Calculated properties

Q: What does DFT-r2SCAN give for MnPd<sub>5</sub>Sb (space group P4/mmm)?
A: The logarithmic volume derivative of the magnetic moment is 0.19 and the modulus of hydrostatic compression is 148 GPa.